Formula	Space group	Functional	Calculated least direct gap [eV]
Rb2K2PdH4	I4/mmm	HSE06	2.04